First-principles data

## Ta2MoO6 (100) surface (C2/m, no. 12), terminated by Mo over O, from the bulk band edges
r2SCAN meta-GGA results
surface electron affinity: 3.6 eV

## C16H8S4Se4 (P-1)
r²SCAN+rVV10 results
bulk over shear modulus: 1.94
longitudinal sound speed: 2.95 km/s
transverse sound speed: 1.63 km/s
mean sound speed: 1.81 km/s
Debye temperature: 221 K
minimum lattice thermal conductivity: 0.58 W/(m K)

## C6H8N4 (Pna2_1, no. 33)
r²SCAN+rVV10 results
calculated band gap: 1.4 eV

## ScMgPdIn (F-43m, no. 216)
r2SCAN meta-GGA results
states at the Fermi level per eV per atom of its element (Sc 3d): 0.76
states at the Fermi level per eV per atom of its element (Pd 4d): 0.098
states at the Fermi level per eV per atom of its element (In 5s): 0.009
states at the Fermi level per eV per atom of its element (In 5p): 0.15

## CsAlTe3 (P2_1/c, no. 14)
r²SCAN+rVV10 results
elastic constant (C11): 20.0 GPa
elastic constant (C12): 9.2 GPa
elastic constant (C13): 8.9 GPa
elastic constant (C22): 23.0 GPa
elastic constant (C23): 10.7 GPa
elastic constant (C33): 19.6 GPa

## BaSrAg4Al2 (C2/m, no. 12), periodic 2/2 multilayer
PET-OMat-S (machine-learned potential) results
shear modulus (Hill average): 12.22 GPa
Young's modulus (Hill average): 32.96 GPa
Poisson's ratio (Hill average): 0.349
longitudinal speed of sound in a polycrystal: 3.017 km/s
transverse speed of sound in a polycrystal: 1.454 km/s
elastic Debye temperature: 165.3 K

## LiKO (R3m, no. 160)
HSE06 hybrid DFT results
calculated smallest direct gap: 3.401 eV

## AgInTe2 (P-4m2)
r²SCAN+SOC results
remark: The undoped crystal's own electrons and holes change the coefficient by 10 μV/K or more up to 10¹⁸ per cm³ at 300 K, up to 10¹⁹ at 600 K and up to 10²⁰ at 900 K, and the second set's often at heavier doping and lower temperature too. Those values, of which some even have their sign reversed, hang on the gap, and on giving electrons and holes the same relaxation time. r2SCAN usually makes a gap too narrow. HSE06 gives these bands a gap of 0.45 eV
undoped Seebeck coefficient with scattering by density of states (300 K): -176 μV/K
undoped Seebeck coefficient with scattering by density of states (600 K): -95 μV/K
undoped Seebeck coefficient with scattering by density of states (900 K): -71 μV/K